Calculated properties

Crystal, Symmetry, Theory, Remark, Result
pyroxmangite (manganese(II) metasilicate), -, r2SCAN+U, -, elastic modulus c45 -3.6 GPa; elastic modulus c46 -6.1 GPa; elastic modulus c56 7.7 GPa
rhombohedral Cr6SrS8, "R-3, #148", DFT (r2SCAN), -, elastic modulus c11 90.0 GPa; elastic modulus c12 26.0 GPa; elastic modulus c13 37.5 GPa; elastic modulus c33 150 GPa; elastic modulus c44 31.8 GPa; elastic modulus c14 8.0 GPa
monoclinic BaAs2F8, "C2/m, #12", r2SCAN+rVV10, -, elastic modulus c11 56.6 GPa; elastic modulus c12 19.2 GPa; elastic modulus c13 21.8 GPa; elastic modulus c22 76.9 GPa; elastic modulus c23 16.9 GPa; elastic modulus c33 47.0 GPa
rhombohedral Ni7Mn2Y3, "R-3m, #166", DFT (r2SCAN), -, elastic modulus c11 203 GPa; elastic modulus c12 76.9 GPa; elastic modulus c13 85.3 GPa; elastic modulus c33 232 GPa; elastic modulus c44 47.5 GPa; elastic modulus c14 8.9 GPa
SrYCuTeSe2, Cmcm, r2SCAN+rVV10, elastically unstable, elastic modulus c11 117 GPa; elastic modulus c12 30.5 GPa; elastic modulus c13 14.5 GPa; elastic modulus c22 62.9 GPa; elastic modulus c23 24.6 GPa; elastic modulus c33 87.1 GPa
monoclinic MgLa3Ca, "C2/m, #12", DFT (r2SCAN), -, elastic modulus c46 -1.5 GPa
orthorhombic C6H6MnO6S, "Pnma, #62", r2SCAN+rVV10, -, elastic modulus c44 15.9 GPa; elastic modulus c55 11.2 GPa; elastic modulus c66 5.0 GPa
Li2TaO3, Fddd, DFT (r2SCAN), -, elastic modulus c44 100 GPa; elastic modulus c55 50.1 GPa; elastic modulus c66 107 GPa
tetragonal AgRu2Y3, "P4/mmm, #123", DFT (r2SCAN), -, elastic modulus c11 181 GPa; elastic modulus c12 41.1 GPa; elastic modulus c13 65.6 GPa; elastic modulus c33 130 GPa; elastic modulus c44 36.7 GPa; elastic modulus c66 32.6 GPa
monoclinic GaCaBaF7, "P2/c, #13", DFT (r2SCAN), -, elastic modulus c11 102 GPa; elastic modulus c12 49.8 GPa; elastic modulus c13 43.1 GPa; elastic modulus c22 95.6 GPa; elastic modulus c23 41.4 GPa; elastic modulus c33 134 GPa
orthorhombic Ga5Co2Y, "Immm, #71", DFT (r2SCAN), -, elastic modulus c11 167 GPa; elastic modulus c12 84.5 GPa; elastic modulus c13 51.4 GPa; elastic modulus c22 171 GPa; elastic modulus c23 97.4 GPa; elastic modulus c33 160 GPa
rhombohedral Ru3La2Ge, "R-3m, #166", DFT (r2SCAN), -, elastic modulus c11 174 GPa; elastic modulus c12 111 GPa; elastic modulus c13 108 GPa; elastic modulus c33 226 GPa; elastic modulus c44 25.9 GPa; elastic modulus c14 1.8 GPa
orthorhombic AgCu5Sc6, "Cmmm, #65", DFT (r2SCAN), -, elastic modulus c44 49.8 GPa; elastic modulus c55 49.8 GPa; elastic modulus c66 31.4 GPa
monoclinic AlIrZr2, "P21/m, #11", DFT (r2SCAN), -, elastic modulus c46 -7.1 GPa
orthorhombic AlGaCaS4, "Cmcm, #63", DFT (r2SCAN), -, elastic modulus c44 5.0 GPa; elastic modulus c55 15.5 GPa; elastic modulus c66 14.6 GPa
monoclinic C6H8N4O2, "P21/c, #14", r2SCAN+rVV10, -, elastic modulus c46 -3.6 GPa